crystal & space group & functional & compression modulus [GPa] \\
\hline
Zr₂Ge & P4/nmm & PET-MAD-S 1.6 (machine-learned potential) & 106 \\
K₆ScHf₂Te₆Cl₃ & P3̄1m & r2SCAN+rVV10 & 33 \\
HfSe₃ & P2₁/m & r2SCAN+rVV10 & 39 \\
MgAg2GeSSe3 & Cm & MACE-MPA-0 (machine-learned potential) & 45 \\
MnPtCoNi5 & P4/mmm & PBEsol & 214 \\
Mg₂PdGa₃ & Pmm2 & PET-OMat-S (machine-learned potential) & 65 \\
SrMg₂Sb₂O₈ & R3̄ & MACE-MPA-0 (machine-learned potential) & 40 \\
Ca₃ZnIn & Cmcm & r2SCAN & 29 \\
NdTeF & P4/nmm & r2SCAN & 76 \\
Sc₃In₂Te₆ & C2/m & r2SCAN+rVV10 & 36 \\
Pb2SiGeO6 & Fm-3m & PBEsol & 200 \\
SrAg(SO₄)₂ & P1̄ & r2SCAN & 56 \\